Calculated properties

| Compound | Space group | Method | Polycrystalline P-wave velocity V_P [km s⁻¹] | Polycrystalline transverse sound velocity [km s⁻¹] | Debye characteristic temperature from elastic data [K] |
|---|---|---|---|---|---|
| Al2SbP | I-42d | r²SCAN+rVV10, from the elastic constants | 6.00 | 3.40 | 385 |